Sr₄CmTi₅O₁₅ in C2/m
functional: HSE06
magnitude of the largest Cm magnetic moment within an atomic sphere: 6.71 μB
max abs(m) in Ti atomic spheres: 0.13 μB

BCs₂O₃ in P6₃/mmc
functional: HSE06
max abs(m) in O atomic spheres: 0.23 μB

CsFeO₅Pa in C2/c
functional: HSE06
max abs(m) in Fe atomic spheres: 3.12 μB

O₅PW in Fddd
functional: HSE06
max abs(m) in W atomic spheres: 0.42 μB

Na2MgCo3O8 in C2/m
functional: HSE06
max abs(m) in Co atomic spheres: 1.02 μB

Ag2CoBr4 in I-42m
functional: HSE06
max abs(m) in Co atomic spheres: 2.61 μB

Cl₅Cs₂FV in I4mm
functional: HSE06
max abs(m) in V atomic spheres: 0.76 μB

FePdPt2O6 in Cmmm
functional: HSE06
max abs(m) in Fe atomic spheres: 3.55 μB

F₅FeRb₂ in P4/mmm
functional: HSE06
max abs(m) in Fe atomic spheres: 4.08 μB
max abs(m) in F atomic spheres: 0.10 μB
expt.: F5FeRb2 (Pnma): ordered moment = 3.5 μB (for Fe, extrapolated to 0 K)

Li2Mn2Br7 in C2/m
functional: HSE06
max abs(m) in Mn atomic spheres: 4.24 μB

Ca₇Cr₂Mn₆O₂₃Sr in P1
functional: HSE06
max abs(m) in Mn atomic spheres: 3.22 μB
max abs(m) in Cr atomic spheres: 2.36 μB

I₃Mn in C2/m
functional: HSE06
max abs(m) in Mn atomic spheres: 4.39 μB
max abs(m) in I atomic spheres: 0.14 μB

Cl₈Co₃Na₂ in R-3m
functional: HSE06
max abs(m) in Co atomic spheres: 2.70 μB
max abs(m) in Cl atomic spheres: 0.10 μB

MnO₁₆P₄Sb₃ in Pm
functional: HSE06
max abs(m) in Mn atomic spheres: 3.50 μB

columbite-type Nb₂NiO₆
functional: HSE06
max abs(m) in Ni atomic spheres: 1.72 μB

C₃H₉Cl₂CuNO₂ in P2₁/c
functional: HSE06
max abs(m) in Cu atomic spheres: 0.72 μB

Mn3O2F6 in P-1
functional: HSE06
max abs(m) in Mn atomic spheres: 3.40 μB

CoMg₂O₆W in P2₁/c
functional: HSE06
max abs(m) in Co atomic spheres: 2.58 μB

LiSrTiF6 in Cc
functional: HSE06
max abs(m) in Ti atomic spheres: 0.72 μB

Br₃HLa₂ in C2/m
functional: HSE06
max abs(m) in La atomic spheres: 0.11 μB

NaPb2OsO6 in P21/c
functional: HSE06
max abs(m) in Os atomic spheres: 0.53 μB

Br₂V in R-3m
functional: HSE06
max abs(m) in V atomic spheres: 2.58 μB

Na3OsO4(OH)2 in P21/m
functional: HSE06
max abs(m) in Os atomic spheres: 0.38 μB
max abs(m) in O atomic spheres: 0.13 μB

AlMoO₉P₂ in P4/ncc
functional: HSE06
max abs(m) in Mo atomic spheres: 0.42 μB

Cl₆KU in C2
functional: HSE06
max abs(m) in U atomic spheres: 1.06 μB

FeLa₂MnO₆ in C2/m
functional: HSE06
max abs(m) in Fe atomic spheres: 3.98 μB
max abs(m) in Mn atomic spheres: 3.35 μB

Br₁₂HgLa₇ in R-3
functional: HSE06
max abs(m) in La atomic spheres: 0.50 μB

Ag₃O₁₂Ti₄Y in Im-3
functional: HSE06
max abs(m) in Ag atomic spheres: 0.34 μB

CeYP2 in R-3m
functional: HSE06
max abs(m) in Ce atomic spheres: 0.98 μB

MnNbO₃ in P-1
functional: HSE06
max abs(m) in Mn atomic spheres: 4.15 μB

CeCuBr6 in C2/m
functional: HSE06
max abs(m) in Cu atomic spheres: 0.56 μB

Bi₂CdIrO₈ in Cmmm
functional: HSE06
max abs(m) in Ir atomic spheres: 0.85 μB
max abs(m) in O atomic spheres: 0.16 μB